First-principles data

MEAM (force field) gives Mn3Co [P-6m2] a cell volume of 47.93 Å³, a number of formula units Z of 1 and a volume per atom of 11.98 Å³.
PBEsol predicts that Sn3GeTe4 [No. 221] has a cell volume of 238.5 Å³, a number of formula units Z of 1 and a volume per atom of 29.82 Å³.
r2SCAN gives InMgSiN3 [No. 4] a cell volume (24 atoms) of 291.4 Å³.
SG4 gives CaZnSn [P63/mmc] a cell volume of 141.9 Å³ and a number of formula units Z of 2.
r2SCAN gives Zn2Zr4ON [No. 38] a cell volume (Z = 2) of 248.0 Å³ and a volume per atom of 15.50 Å³.
r2SCAN predicts that AuAgIrLa2 [No. 129] has a cell volume of 251.9 Å³ and a number of atoms in the cell of 10.
HSE06 predicts that Pb2SrTe3 [No. 71] has a cell volume (12 atoms) of 428.6 Å³.
r2SCAN gives lithium hexafluorotitanate (Li2TiF6) [No. 162] a cell volume of 90.43 Å³ and a number of formula units Z of 1.
EAM (force field) gives orthorhombic PdTi martensite a cell volume (4 atoms) of 66.58 Å³.
r2SCAN predicts that Mg2LiGe [No. 225] has a cell volume of 297.8 Å³ and a number of formula units Z of 4.
PET-MAD-S 1.6 (machine-learned potential) predicts that LiF [Fm-3m] has a cell volume (Z = 4) of 64.26 Å³.
PET-OMat-S (machine-learned potential) gives PdSn [Pnma] a cell volume of 159.3 Å³ and a number of formula units Z of 4.
MACE-MPA-0 (machine-learned potential) gives PbTiLa [No. 194] a cell volume (6 atoms) of 154.9 Å³.
r2SCAN gives ZnCo2Si [No. 65] a cell volume of 86.48 Å³ and a number of formula units Z of 2.
revTPSS predicts that Fe3B2 [No. 127] has a cell volume (10 atoms) of 84.90 Å³.
SevenNet-l3i5 (machine-learned potential) gives ZrLu2N3 [No. 164] a cell volume (Z = 1) of 77.56 Å³.
r2SCAN gives CsCl-type AgY a cell volume (Z = 1) of 47.64 Å³.
PBEsol+D3(BJ) gives In4CdMgO8 [No. 216] a cell volume of 738.0 Å³, a number of formula units Z of 4 and a volume per atom of 13.18 Å³.
r2SCAN predicts that V2B [No. 140] has a cell volume (Z = 4) of 124.8 Å³ and a volume per atom of 10.40 Å³.
r2SCAN gives AlNi2 [No. 62] a cell volume (Z = 4) of 134.6 Å³.
MACE-MPA-0 (machine-learned potential) gives Ti2SnPb3O9 [No. 123] a cell volume (Z = 1) of 195.5 Å³.
HSE06 gives SnCuPd2 [No. 123] a cell volume of 124.3 Å³, a number of formula units Z of 2 and a volume per atom of 15.54 Å³.
PBEsol predicts that CdSnSeTe [No. 160] has a cell volume (hexagonal axes) of 319.4 Å³ and a number of formula units Z of 3.
r2SCAN gives Sr2SnTiO6 [Fm-3m] a cell volume of 508.5 Å³, a number of atoms in the cell of 40 and a volume per atom of 12.71 Å³.